Computed values

Compound	Symmetry	Case	Theory	Cell volume per atom [Å^3/atom]
RuNi3	I4/mmm	-	PET-OMat-S (machine-learned potential)	11.5
Zr2AgCd	P4/mmm	-	HSE	20.7
ZnRhSi2	P4/nmm	-	r²SCAN	14.5
AuNi	Pm-3m	-	DFT-LDA	13.3
DyMn2Si2	I4/mmm	-	r²SCAN	15.7
ZrHf3N4	I4/mmm	-	GGA-PBEsol	11.5
Ca4PdIn	C2/c	-	PET-MAD-S 1.6 (machine-learned potential)	30.4
PbGe3Si	Imm2	+3% uniaxial strain along [010]	GGA-PBEsol	25.6